Calculated properties

AuMn<sub>2</sub>S<sub>4</sub> (Fd-3m, no. 227) / r2SCAN+SOC / orbital moment per Mn atom (M ∥ a): -0.008 μB / orbital moment per Au atom (M ∥ a): 0.057 μB / orbital moment per S atom (M ∥ a): -0.004 μB